DFT results

Crystal  Symmetry  Theory  Electron mass (along c) [m_e]  Electron mass (along b) [m_e]
BaC2O4·2H2O  P2_1/c  r2SCAN+rVV10  2.0  10